First-principles data

Formula & Symmetry & Functional & Remark & Result \\
\hline
MnCo4Pd & P2/m & GGA-PBEsol & another spin order may be lower & total spin moment per formula unit 10.06 μB \\
Ta$_{4}$Ni$_{3}$P$_{4}$ & No. 6 & r2SCAN meta-GGA & - & magnetic moment per formula unit 0.00 μB \\
VPtS$_{2}$Se$_{2}$ & No. 12 & optB88-vdW & another spin order may be lower & total magnetic moment 1.20 μB per formula unit \\
Li$_{2}$Np$_{3}$PuS$_{6}$ & No. 12 & r2SCAN meta-GGA & - & net magnetic moment 18.40 μB per formula unit \\
silver pyrovanadate & No. 5 & r2SCAN meta-GGA & - & total magnetic moment 0.00 μB per formula unit \\
ErFeC$_{2}$ & No. 38 & r2SCAN meta-GGA & other calculations of this phase find no net moment & magnetic moment per formula unit 4.70 μB \\
NaAgF$_{6}$ & No. 148 & r2SCAN meta-GGA & - & total magnetic moment 0.00 μB per formula unit \\
Cu$_{2}$CdSnTe$_{3}$S & No. 8 & r2SCAN meta-GGA & - & total magnetic moment 0.00 μB/formula unit \\
lanthanum monosilicide & No. 63 & GGA-PBEsol & - & total magnetic moment per formula unit 0.00 μB \\
NiFe & No. 12 & GGA-PBEsol & - & net moment per formula unit 3.21 μB \\
TiNi4Pt & P6/mmm & r2SCAN meta-GGA & - & total spin moment 0.00 μB/formula unit \\
ThTa$_{4}$S$_{8}$ & No. 194 & r2SCAN meta-GGA & - & total spin moment per formula unit 0.00 μB \\
Ba$_{3}$TiO$_{5}$ & No. 140 & r2SCAN meta-GGA & - & magnetic moment 0.00 μB per formula unit \\
Fe2OSe & R-3m & r2SCAN meta-GGA & not the ground state & total spin moment 7.39 μB/formula unit \\
YCo$_{2}$B$_{2}$ & No. 139 & GGA-PBE & - & net magnetic moment 0.00 μB per formula unit \\
BiSBr & P3m1 & r²SCAN+rVV10 & - & total magnetic moment 0.00 μB per formula unit \\
GdZn$_{2}$SiGe & No. 123 & DFT-LDA & another spin order may be lower & magnetic moment 6.89 μB per formula unit \\
RbKCu$_{2}$Te$_{2}$ & No. 164 & r2SCAN meta-GGA & - & magnetic moment 0.00 μB per formula unit \\
Ta$_{4}$Os & No. 166 & r2SCAN meta-GGA & - & net moment 0.00 μB/formula unit \\
Zr$_{2}$CoP$_{2}$ & No. 194 & r2SCAN meta-GGA & - & net moment per formula unit 0.00 μB \\
Rb3VF7 & P4/mbm & PBE+U & another spin order may be lower & net moment 1.00 μB/formula unit \\
Rb$_{2}$Pb$_{2}$Si$_{4}$O$_{11}$ & No. 2 & r2SCAN meta-GGA & - & total spin moment per formula unit 0.00 μB \\
WMo$_{7}$N$_{12}$ & No. 8 & r2SCAN meta-GGA & - & total spin moment per formula unit 0.00 μB \\
Li3Mn3SbO8 & C2/m & GGA-PBEsol & another spin order may be lower & net magnetic moment 3.00 μB per formula unit \\
BaMnZnF6 & P312 & PBEsol+U & - & total magnetic moment 5.00 μB per formula unit \\
CuGa$_{3}$(NO$_{2}$)$_{4}$(NO$_{3}$)$_{16}$ & No. 5 & r²SCAN+rVV10 & the magnetic order is undecided & magnetic moment per formula unit 2.00 μB \\
GdN & Fm-3m & LDA (VWN) & - & total magnetization per formula unit 7.00 μB \\
AgMoF6 & P-1 & r²SCAN+U & - & magnetic moment per formula unit 1.00 μB \\
double perovskite Ba$_{2}$NiMoO$_{6}$ & - & r²SCAN+U & - & total spin moment 0.00 μB/formula unit \\
Fe$_{4}$SbAs & No. 99 & GGA-PBE & another spin order may be lower & total magnetic moment 7.26 μB per formula unit \\
Li$_{2}$MgSnSe$_{4}$ & No. 10 & r²SCAN+rVV10 & - & total spin moment 0.00 μB per formula unit \\
allabogdanite (diiron phosphide) & No. 62 & r2SCAN meta-GGA & - & total magnetic moment 3.1 μB/formula unit \\